Computed values

Task: estimate the r2SCAN+rVV10 result for the (010) surface plane of C₁₀H₁₂CuN₄O₄ in P2₁/c, #14 (terminated by H over C, H, C, H, C and N).
Answer: specific surface energy 0.14 J m-2

Q: What does r2SCAN give for chalcopyrite BeGeN₂?
A: The strongest IR peak position is 687 cm-1, the intensity of the strongest infrared line is 1303 km/mol, the total intensity of the IR-active modes is 3880 km/mol and the highest longitudinal-optic (LO) polar mode frequency is 924 cm-1.

Task: estimate the r2SCAN result for CaZrS₃ in Pnma, #62 (at 300 K).
Answer: phonon frequency below which 50% of the heat is carried for a grain size of 100 nm 74 cm-1 and phonon frequency below which 90% of the heat is carried for a grain size of 100 nm 201 cm-1

Q: What does r2SCAN give for Ag₅SbS₄ in Immm, #71?
A: The hole effective mass along the a axis is 0.18 m_0, the hole effective mass along the b axis is 0.21 m_0 and the effective hole mass along the crystallographic c axis is 20 m_0.

Q: What does HSE06 give for Ag₃VTe₄ in P4̄3m, #215 (+2% biaxial strain in the (110) plane, other dimensions held)?
A: The min. optical phonon freq. at Γ (imag. as negative) is 35.55 cm-1.

Q: What does PBEsol give for Pb₄SnTe₅ in R3̄m, #166 (-1% biaxial strain in the (0001) plane)?
A: The calculated bandgap is 0.30 eV.
In experiments on Pb0.8Sn0.2Te (alloy, Fm-3m), the band gap is 0.21 eV (300 K, p-type, electrolyte contact, near-surface region, capacitance-voltage extrapolation).

Q: What does r2SCAN+rVV10 give for K₃NaAu₂As₂ in Pm, #6?
A: The energy above the convex hull is 18 meV/atom, the cohesive energy per atom is 2.78 eV/atom, the mass density is 5.22 g cm⁻³ and the formation enthalpy with spin-orbit coupling is -0.569 eV/atom.

Q: What does r2SCAN with spin–orbit coupling give for BiInO₄ in P2/c, #13 (remark: The undoped crystal's own electrons and holes change the coefficient by 10 μV/K or more up to 10¹⁹ per cm³ at 300 K, up to 10²⁰ at 600 K and up to 10²¹ at 900 K, and the second set's often at heavier doping and lower temperature too. Those values, of which some even have their sign reversed, hang on the gap, and on giving electrons and holes the same relaxation time. r2SCAN usually makes a gap too narrow. HSE06 gives these bands a gap of 1.16 eV)?
A: The electrical conductivity per relaxation time σ/τ of the undoped material at room temperature is 0.037 ×10¹⁸ per Ω m s, the electrical conductivity per relaxation time σ/τ of the undoped material at 600 K is 1.0 ×10¹⁸ per Ω m s and the electrical conductivity per relaxation time σ/τ of the undoped material at 900 K is 3.4 ×10¹⁸ per Ω m s.

Task: estimate the PET-OMat-S+D3(BJ) (machine-learned potential) result for SrCaO₂ in R3̄m, #166 (+1% biaxial strain in the (0001) plane).
Answer: ΔE vs. the undeformed cell 1.903 meV/atom and mean in-plane normal stress in the tension-positive convention 1.951 GPa

Task: estimate the phonons alone in r2SCAN, at 300 K result for CaCu₂Al₃ in P6/mmm, #191.
Answer: electron mean free path λ at room temperature (r2SCAN) 17.9 nm

Q: What does PBEsol give for CrMo₄ in R3̄m, #166?
A: The D(E) averaged from about 0.2 eV below to about 0.2 eV above E_F is 0.676 states/eV per atom, the VRH shear modulus G is 121.1 GPa, the Hill Young's modulus E_H is 316.8 GPa, the second-order elastic constant C11 is 432.4 GPa, the second-order elastic constant C12 is 190.0 GPa and the second-order elastic constant C13 is 205.9 GPa.

Q: What does rev-vdW-DF2 give for Rb₂BaThS₄ in P2/m, #10 (remark: doubtful: it includes the strain energy of another functional's geometry)?
A: The formation energy is -1.93 eV/atom.

Q: What does r2SCAN give for Mg₂CuZn₃ in R3̄m, #166?
A: The position of the reflectivity dip is 500 nm and the reflectance at the dip minimum is 71 %.

Q: What does r2SCAN+rVV10 give for LiHgAsCl6 in C2?
A: The minimum As–Cl interatomic distance is 2.27 Å, the minimum Hg–Cl interatomic distance is 2.35 Å and the minimum Li–Cl interatomic distance is 2.41 Å.

Q: What does r2SCAN+rVV10 give for Ba2RhGa in R3m?
A: The fractional change in magnetic moment per fractional change in volume is -7.92 and the bulk modulus (K) is 17.4 GPa.

Task: estimate the r2SCAN result for LaPd2PtGe in I4mm.
Answer: hyperbolic bandwidth 0.00 eV and avg. Im ε_inter for λ from 800 to 2500 nm 37